- Ni2Co5Fe (space group I4/mmm): PBEsol volume of the unit cell 168.2 Å³, number of atoms in the cell 16
- InSbTe3 (space group R3m): r2SCAN+D3(BJ) volume of the unit cell (hexagonal axes, Z = 3) 481.3 Å³, volume per atom 32.08 Å³
- Ba2SrY4O9 (space group R3): r2SCAN volume of the unit cell (hexagonal axes, 48 atoms) 805.4 Å³
- LiAgClBr (space group P3m1): PBE+D4 volume of the unit cell (Z = 1) 105.0 Å³
- LiSbO2 (space group P21/c): r2SCAN+rVV10 volume of the unit cell 476.5 Å³, number of formula units Z 8, volume per atom 14.89 Å³
- La2Pd4AuAs3 (space group P-4m2): r2SCAN volume of the unit cell (Z = 1) 199.8 Å³
- lutetium oxyfluoride (space group R-3m): PBEsol volume of the unit cell (hexagonal axes) 222.0 Å³, number of atoms in the cell 18, volume per atom 12.33 Å³
- U3ScRb4S8 (space group R-3m): r2SCAN+rVV10 volume of the unit cell (hexagonal axes) 1300 Å³, number of atoms in the cell 48
- Zn2SeTe (space group P3m1): Stillinger-Weber (force field) volume of the unit cell (4 atoms) 102.6 Å³
- CsAsO3 (space group Pbcm): r2SCAN+rVV10 volume of the unit cell 368.2 Å³, number of atoms in the cell 20
- SnSi3Ge4 (space group P-43m): GFN1-xTB (tight binding) volume of the unit cell 192.6 Å³, number of atoms in the cell 8
- NiK2As2 (space group Cmcm): r2SCAN volume of the unit cell 509.8 Å³, number of formula units Z 4